vanadium(II) phosphate [No. 14] by r2SCAN+U => E above hull 23 meV atom⁻¹, theoretical density 3.76 g/cm^3
InAlSb2 [I-42d], temperature: 300, bands: hse06, carriers: holes, doping: 19 by strained cells' stresses (r2SCAN+rVV10) => AMSET input longitudinal modulus 88 GPa
BaMn3Ge2 [No. 194] by r²SCAN => imaginary part of the interband dielectric function at 3 eV 9.3, imaginary part of the interband dielectric function at 5 eV 8.5
Tm2Cu2O5 [No. 33] by r2SCAN shifted to the HSE06 gap => refractive index along the a axis at 589 nm 2.06, refractive index n along [010] at λ = 589 nm 1.96, refractive index n_c at 589 nm 2.04
CaNi3Si2 [No. 191] by PBEsol+DMFT => largest long-lived d-shell local moment in the paramagnetic state 0.055 μ_B, instantaneous d-shell moment (maximum over sites) 0.957 μ_B, quasiparticle mass enhancement 1.148
LaPdCuZn [No. 160] by MS2 => D(E) averaged from about 0.2 eV below to about 0.2 eV above E_F 0.616 states/eV per atom, average v_F 4.921 10⁵ m/s
Pd3AgCu2 [P-3m1] by EAM (force field) => bulk modulus B_0 155 GPa
gadolinium sesquichloride [No. 12], at 300 K by r2SCAN+rVV10 => median phonon mean free path for heat conduction 32 nm, median speed of heat-carrying phonons 1.7 km s⁻¹, median lifetime of the phonons responsible for heat conduction 17 ps
K2UMoO6(IO3)2 [No. 14] by r²SCAN => formation energy per atom -1.76 eV per atom
GdIrIn [No. 189] by r²SCAN => In 5s electron count per atom (filled states) 1.1, band center ε_5s − E_F of occupied In states -6.04 eV, In 5p electron count per atom (filled states) 2.0, band center ε_5p − E_F of occupied In states -2.92 eV
tetragonal scheelite bismuth orthovanadate [No. 88], vanadium interstitial, in the growth that favours it most by r2SCAN with HSE06 band edges (remark: further charges may be stable) => formation energy (charge -1, Fermi level at VBM) 5.06 eV
Cs2PbCdBr6 [No. 225] by r2SCAN+rVV10 => mean atomic volume 36.7 Å^3/atom
Y3RuRh [No. 14], Mössbauer signal from 99Ru nuclei by r²SCAN => Ru IS vs. Ru metal 0.09 mm/s, ruthenium nuclear quadrupole coupling e²Qq 0.57 mm/s, V_zz(Ru) 7.36 ×10²¹ V/m², (V_xx − V_yy)/V_zz at the Ru site 0.78
La2Pt3Al4Si2 [No. 65] by r²SCAN => La 5d partial density of states at the Fermi level per eV per La atom 0.65, La 4f partial density of states at the Fermi level per eV per La atom 0.079, Pt 5d partial density of states at the Fermi level per eV per Pt atom 0.20, Al 3p partial density of states at the Fermi level per eV per Al atom 0.37, Si 3p partial density of states at the Fermi level per eV per Si atom 0.26
Zn3O [No. 63] by r²SCAN => theoretical density 5.88 g/cm^3, formation energy with respect to competing phases 385 meV atom⁻¹, cohesive energy per atom 2.25 eV per atom, density of states at the Fermi level 0.17 per eV per atom
SrYSi2 [No. 38] by r²SCAN => average Bader charge of Sr 1.24 e, average Bader charge of Y 1.49 e, average Bader charge of Si -1.37 e